Simulation summary

* Hf2TiTaN in P4/mmm: PBEsol+DMFT coefficient of the T-linear term in the electronic heat capacity 7.505 mJ/(mol K²)
* Ni2Pd(10-10) slab in P-3m1, slab thickness = 4.5 Å: PBEsol+DMFT coefficient of the T-linear term in the electronic heat capacity 117.18 mJ/(mol K²)
* GaNiV4 in Cmmm: PBEsol+DMFT coefficient of the T-linear term in the electronic heat capacity 12.660 mJ/(mol K²)
* TiNbHf2N4 in Pmm2: PBEsol+DMFT coefficient of the T-linear term in the electronic heat capacity 6.976 mJ/(mol K²)
* Al4TiAg3 in P4/mmm: PBEsol+DMFT coefficient of the T-linear term in the electronic heat capacity 9.872 mJ/(mol K²)
* Co8TaW2Ti in P3m1: PBEsol+DMFT coefficient of the T-linear term in the electronic heat capacity 77.34 mJ/(mol K²)
* CuNiAs in F-43m: PBEsol+DMFT coefficient of the T-linear term in the electronic heat capacity 4.545 mJ/(mol K²)
* BiNi2S in Pmma: PBEsol+DMFT coefficient of the T-linear term in the electronic heat capacity 8.064 mJ/(mol K²)
* AlVZr2N2 in Imm2: PBEsol+DMFT coefficient of the T-linear term in the electronic heat capacity 14.508 mJ/(mol K²)
* Tl2RhCl2Br4 in C2/m: PBEsol+DMFT coefficient of the T-linear term in the electronic heat capacity 15.381 mJ/(mol K²)
* Co5Ti in F-43m, (001) biaxial strain, ε = +2.25%: PBEsol+DMFT coefficient of the T-linear term in the electronic heat capacity 90.48 mJ/(mol K²)
* MnBSi in P21/m: PBEsol+DMFT coefficient of the T-linear term in the electronic heat capacity 1.467 mJ/(mol K²)
* Mo2VNb in Fm-3m: PBEsol+DMFT coefficient of the T-linear term in the electronic heat capacity 6.440 mJ/(mol K²)
* MgCoIrSn in F-43m, +3% biaxial strain in the (110) plane, other dimensions held: PBEsol+DMFT coefficient of the T-linear term in the electronic heat capacity 14.840 mJ/(mol K²)
* Ir3Rh in P4/mmm: PBEsol+DMFT coefficient of the T-linear term in the electronic heat capacity 9.744 mJ/(mol K²)
* ZnCo3(10-10) slab in R-3m, slab thickness = 4.3 Å: PBEsol+DMFT coefficient of the T-linear term in the electronic heat capacity 96.76 mJ/(mol K²)
* NbSi5C6 in P3m1: PBEsol+DMFT coefficient of the T-linear term in the electronic heat capacity 14.32 mJ/(mol K²)
* ordered Zr0.5Ti0.5B2(11-20) slab in P6/mmm, slab thickness = 4.6 Å: PBEsol+DMFT coefficient of the T-linear term in the electronic heat capacity 3.621 mJ/(mol K²)
* Al2Ti in Cmmm, (100) biaxial strain, ε_∥ = -3%, ε_⊥ = 0: PBEsol+DMFT coefficient of the T-linear term in the electronic heat capacity 3.369 mJ/(mol K²)
* NiSiP in F-43m: PBEsol+DMFT coefficient of the T-linear term in the electronic heat capacity 4.041 mJ/(mol K²)
* Pd2ZrMg in Fm-3m: PBEsol+DMFT coefficient of the T-linear term in the electronic heat capacity 5.540 mJ/(mol K²)
* AgNiCo in Imm2, constrained to the CoNiCu lattice: PBEsol+DMFT coefficient of the T-linear term in the electronic heat capacity 66.33 mJ/(mol K²)
* NiLaAs in I41md, constrained to the LaPtAs lattice: PBEsol+DMFT coefficient of the T-linear term in the electronic heat capacity 4.815 mJ/(mol K²)
* RuCoIrTi in F-43m: PBEsol+DMFT coefficient of the T-linear term in the electronic heat capacity 97.24 mJ/(mol K²)